{"formula": "Ga1 N1 O1 Zn1", "sg": "Pmc21", "case": "at a temperature of 300 K", "xc": "r²SCAN", "cutoff frequency for 50% of the phonon heat transport in 100 nm grains [cm^-1]": 109, "cutoff frequency for 90% of the phonon heat transport in 100 nm grains [cm^-1]": 221}
{"formula": "4H-silicon carbide", "case": "carbon antisite on the silicon site adjacent to a nitrogen interstitial (C_Si–N_i)", "xc": "HSE", "remark": "C_Si–N_i(0) can rearrange into a lower defect; C_Si–N_i can rearrange into a lower defect; N_i can rearrange into a lower defect", "binding energy of the complex (positive if bound) for E_F at midgap [eV]": 1.86, "binding energy of the complex (positive if bound) for neutral pair from neutral constituents [eV]": 1.86}